Formula; Space group; Theory; Highest polar longitudinal frequency [cm-1]
MnN2F4; C2/m, No. 12; r²SCAN+U+rVV10 and HSE06; 834
MoP2O8; P2_12_12, No. 18; r²SCAN and r²SCAN+rVV10; 1363
AuS; C2/m, No. 12; r²SCAN and r²SCAN+rVV10; 346
SrAl2C2; P-3m1, No. 164; DFT (r2SCAN); 704